At the r²SCAN+rVV10 level, KTlGa2S4 [C2/c] shows a unit cell volume of 1569 Å³ and a number of atoms in the cell of 64. At the r2SCAN level, RhPu2N2 [I4/mmm] shows a volume of the unit cell of 151.4 Å³ and a number of formula units Z of 2. At the revPBE level, cobalt disulfide [Pa-3] shows a volume of the unit cell (12 atoms) of 170.8 Å³. According to HSE06, Y2SnGe [Pm] has a volume of the unit cell of 100.1 Å³ and a number of formula units Z of 1. At the SevenNet-l3i5 (machine-learned potential) level, Ru2Te [P63/mmc] shows a unit cell volume of 111.0 Å³ and a number of atoms in the cell of 6. At the r2SCAN level, CdPa2O6 [I41/amd] shows a volume of the conventional unit cell of 627.1 Å³ and a number of atoms in the cell of 36. According to PW91, Sr2PbSnO6 [P4/mmm] has a unit cell volume (Z = 1) of 152.0 Å³. At the PBE level, NaBiTi2O6 [I-42m] shows a volume of the conventional unit cell (Z = 2) of 234.7 Å³. According to PBE, Li2Sn [P63/mmc] has a conventional cell volume (6 atoms) of 112.9 Å³ and a volume per atom of 18.81 Å³. According to r2SCAN, Th3Rh3Sb4 [I-43d] has a conventional cell volume of 948.0 Å³, a number of atoms in the cell of 40 and a volume per atom of 23.70 Å³. According to PBEsol, SnZn2O3 [P63mc] has a cell volume (12 atoms) of 166.3 Å³. At the PBE level, KSrIn3P4 [P-43m] shows a conventional cell volume of 275.1 Å³ and a number of atoms in the cell of 9. According to PBEsol, AuNiS2 [C2/c] has a volume of the conventional unit cell (Z = 4) of 264.9 Å³. At the mBEEF level, RuNi5Si6 [Pmm2] shows a cell volume V of 137.5 Å³ and a number of formula units Z of 1. According to r2SCAN, HfZnGa2 [I4/mmm] has a unit-cell volume (16 atoms) of 263.5 Å³ and a volume per atom of 16.47 Å³. At the PET-MAD-S 1.6 (machine-learned potential) level, cubic BaCl2 [Fm-3m] shows a conventional cell volume of 395.4 Å³, a number of formula units Z of 4 and a volume per atom of 32.95 Å³.